r2SCAN gives YRhAu2 (space group No. 139) a density of states within about 0.2 eV of the Fermi level of 0.292 states/eV per atom, a mean Fermi velocity of 5.215 10⁵ m/s, a Drude plasma energy (mean over directions) of 3.679 eV, a Drude plasma energy (in the basal plane) of 3.346 eV, a Drude plasma energy (along c) of 4.268 eV and a resistivity times mean free path, ρλ (mean over directions) of 22.22 10⁻¹⁶ Ω m².
HSE06 gives YCo3B2 (space group No. 191) (on the lattice of ScCo3B2) a density of states within about 0.2 eV of the Fermi level of 0.178 states/eV per atom, a spin polarisation near the Fermi level of 11.64 % and a largest spin moment on one atom of 0.467 μB.
BEEF-vdW gives Ni3In(1 0 0) surface (space group No. 139) (3.8 Å film) a density of states within about 0.2 eV of the Fermi level of 1.372 states/eV per atom, a spin polarisation near the Fermi level of -49.16 % and a largest spin moment on one atom of 0.524 μB.
WC predicts that HfAuZn2 (space group No. 216) (on the lattice of HfPdZn2) has a density of states within about 0.2 eV of the Fermi level of 0.322 states/eV per atom and a mean Fermi velocity of 7.129 10⁵ m/s.
HSE06 gives Hf3VC4 (space group No. 221) a density of states within about 0.2 eV of the Fermi level of 0.179 states/eV per atom.
vdW-DF-cx gives Hf2Mn3Fe (space group No. 166) a density of states within about 0.2 eV of the Fermi level of 0.983 states/eV per atom, a spin polarisation near the Fermi level of 3.45 % and a largest spin moment on one atom of 1.401 μB.
PBEsol predicts that NiCuPTe2 (space group No. 36) (on the lattice of PtCuPTe2) has a density of states within about 0.2 eV of the Fermi level of 0.527 states/eV per atom.
MS2 gives NiCuTe (space group No. 216) (at 10 GPa) a density of states within about 0.2 eV of the Fermi level of 0.454 states/eV per atom and a mean Fermi velocity of 6.762 10⁵ m/s.
r2SCAN gives Hf3MoC4 (space group No. 47) a density of states within about 0.2 eV of the Fermi level of 0.354 states/eV per atom.
HSE06 gives TaPd7 (space group No. 12) a density of states within about 0.2 eV of the Fermi level of 0.348 states/eV per atom.
MS2 predicts that PdCuIn2 (space group No. 123) has a density of states within about 0.2 eV of the Fermi level of 0.277 states/eV per atom and a mean Fermi velocity of 9.746 10⁵ m/s.
r2SCAN gives ZrWS2Te2 (space group P3m1) (on the lattice of TiWS2Te2) a density of states within about 0.2 eV of the Fermi level of 0.440 states/eV per atom.
LDA predicts that NbAuPd (space group Cmme) has a density of states within about 0.2 eV of the Fermi level of 0.671 states/eV per atom.
r2SCAN predicts that Ba3Cu (space group Cmmm) has a density of states within about 0.2 eV of the Fermi level of 1.352 states/eV per atom and a mean Fermi velocity of 2.189 10⁵ m/s.
HSE06 gives NbTi2SSe5 (space group No. 156) (+3% biaxial strain in the (0001) plane, other dimensions held) (remark: doubtful) a density of states within about 0.2 eV of the Fermi level of 0.303 states/eV per atom.
WC gives Sc3HfZn4 (space group No. 123) a density of states within about 0.2 eV of the Fermi level of 0.902 states/eV per atom.